DFT results

Mg2 O8 Pt3 [#12], hole carriers by HSE06+SOC → Seebeck coefficient at 900 K (doping 1e+18 per cm³) 786 μV/K, Seebeck coefficient at 900 K (doping 1e+19 per cm³) 588 μV/K, Seebeck coefficient at 900 K (doping 1e+20 per cm³) 390 μV/K, Seebeck coefficient at 900 K (doping 1e+21 per cm³) 199 μV/K